crystal & symmetry & functional & result \\
\hline
CsLiPbCl6 & P312 & r2SCAN+rVV10 & minimum lithium–chlorine bond distance d_min 2.55 Å; minimum lead–chlorine bond distance d_min 2.55 Å; minimum cesium–chlorine bond distance d_min 3.42 Å \\
hexagonal ZrRhZn & P6̄2m & r2SCAN meta-GGA & minimum rhodium–zinc bond distance d_min 2.57 Å; minimum zirconium–rhodium bond distance d_min 2.77 Å \\
orthorhombic Ni₃O₄ & Cmmm & r2SCAN+U & minimum nickel–oxygen bond distance d_min 1.86 Å \\
rhombohedral ordered Sr₀.₅Ca₀.₅Cu & R3m & r2SCAN+rVV10 & shortest Cu–Cu distance 2.43 Å; minimum calcium–copper bond distance d_min 3.01 Å; minimum strontium–copper bond distance d_min 3.18 Å \\
rhombohedral Hg₉(AsO₄)₄ & R3c & r2SCAN meta-GGA & minimum arsenic–oxygen bond distance d_min 1.66 Å; minimum mercury–oxygen bond distance d_min 2.17 Å \\
monoclinic Y₂Mo₄Si₃C₃ & C2/c & r2SCAN meta-GGA & minimum molybdenum–carbon bond distance d_min 2.08 Å; minimum yttrium–carbon bond distance d_min 2.43 Å; minimum molybdenum–silicon bond distance d_min 2.70 Å \\
Ca3Pm2UAs6 & C2/m & r2SCAN+rVV10 & minimum uranium–arsenic bond distance d_min 2.77 Å; minimum calcium–arsenic bond distance d_min 2.96 Å; minimum promethium–arsenic bond distance d_min 2.96 Å \\
La2RhCu & Amm2 & r2SCAN meta-GGA & minimum rhodium–copper bond distance d_min 2.83 Å; minimum lanthanum–rhodium bond distance d_min 2.85 Å; minimum lanthanum–copper bond distance d_min 2.98 Å \\